Calculated properties

1. tetragonal SiW3 (P42/nbc, No. 133): r²SCAN volume of the unit cell 478.3 Å³, number of formula units Z 8
2. orthorhombic PdZr (Cmcm, No. 63): PBE+D3 volume of the unit cell 147.4 Å³, number of atoms in the cell 8
3. orthorhombic Sb4Sc5Te (Immm, No. 71): r2SCAN+rVV10 volume of the unit cell (Z = 2) 502.8 Å³
4. FrIF (I4/mmm): r²SCAN volume of the unit cell (Z = 4) 436.1 Å³
5. tetragonal AlW4 (I4/m, No. 87): PET-MAD-S 1.6 (machine-learned potential) volume of the unit cell (10 atoms) 157.4 Å³, volume per atom 15.74 Å³
6. monoclinic B3Ga7 (C2/m, No. 12): r²SCAN volume of the unit cell 2666 Å³, number of atoms in the cell 160, volume per atom 16.66 Å³
7. Ge2STe (Cm): r²SCAN (remark: doubtful: it relaxed to a cell whose proportions differ from the given one's by over 8%) volume of the unit cell 200.2 Å³, number of formula units Z 2
8. hexagonal O3W (P6/mmm, No. 191): GGA-PBEsol volume of the unit cell (Z = 3) 179.7 Å³
9. rhombohedral CdSeTeZn (R3m, No. 160): r²SCAN volume of the unit cell (hexagonal axes) 344.8 Å³, number of formula units Z 3
10. orthorhombic IrPt3W4 (Fmm2, No. 42): r²SCAN volume of the unit cell (32 atoms) 486.2 Å³, volume per atom 15.19 Å³
11. BaMg2AuZn (I4mm): r²SCAN volume of the unit cell 255.2 Å³, number of formula units Z 2, volume per atom 25.52 Å³
12. tetragonal Fe2V (I4/mmm, No. 139): r²SCAN (remark: doubtful) volume of the unit cell 73.69 Å³, number of atoms in the cell 6
13. tetragonal AgH2Rh2 (I4/mmm, No. 139): r²SCAN volume of the unit cell 99.70 Å³, number of formula units Z 2
14. TaNbC (P31m): GAM volume of the unit cell (9 atoms) 123.2 Å³
15. ordered Hf0.5Zr0.5O2 (P4/nmm, No. 129): GGA-PBEsol volume of the unit cell 128.3 Å³, number of atoms in the cell 12
16. monoclinic Co3O8Rb5 (Cc, No. 9): r2SCAN+U volume of the unit cell 1190 Å³, number of formula units Z 4, volume per atom 18.60 Å³
17. trigonal Bi2O3 (P-3m1, No. 164): RPBE volume of the unit cell 80.88 Å³, number of atoms in the cell 5, volume per atom 16.18 Å³
18. hexagonal Nb4S8V (P63/mmc, No. 194): r2SCAN+rVV10 volume of the unit cell 466.4 Å³, number of formula units Z 2
19. rock-salt SeYb: SevenNet-0 (machine-learned potential) volume of the unit cell 207.2 Å³, number of atoms in the cell 8
20. orthorhombic Ni3Rh3Zr2 (Pmmm, No. 47): GGA-PBEsol volume of the unit cell 110.7 Å³, number of formula units Z 1
21. tetragonal AlN2Y (P4/mmm, No. 123): GGA-PBE volume of the unit cell (Z = 1) 48.99 Å³, volume per atom 12.25 Å³
22. tetragonal ordered AlAs0.5P0.5 (P-4m2, No. 115): vdW-DF-C09 volume of the unit cell (4 atoms) 88.62 Å³, volume per atom 22.16 Å³
23. B6N2P2SbAs (P1): PET-MAD-S 1.6 (machine-learned potential) volume of the unit cell 142.3 Å³, number of formula units Z 1, volume per atom 11.86 Å³
24. tetragonal Co5Cr (P4/mmm, No. 123): MACE-MPA-0 (machine-learned potential) volume of the unit cell 64.98 Å³, number of atoms in the cell 6